Simulation summary

According to r2SCAN+rVV10, LiAg3Mg2C4O12 [P1] (remark: doubtful: it includes the strain energy of another functional's geometry) has an energy of mixing from Ag2MgC2O6 and Li2MgC2O6 in the R-3 structure of 16.38 meV/atom.